Simulation summary

Compound & Symmetry & Case & Theory & HSE06+SOC band gap of the bands used [eV] \\
\hline
ordered Mg$_{0.5}$Hg$_{0.5}$O & P6$_{3}$/mmc & temperature: 300, bands: hse06, carriers: holes, doping: 19 & r2SCAN's bands fitted to HSE06's (with spin-orbit coupling) & 3.16 \\
Al$_{4}$Ga$_{2}$O$_{9}$ & P-3c1 & temperature: 300, bands: hse06, carriers: holes, doping: 19 & r2SCAN's bands fitted to HSE06's (with spin-orbit coupling) & 6.57 \\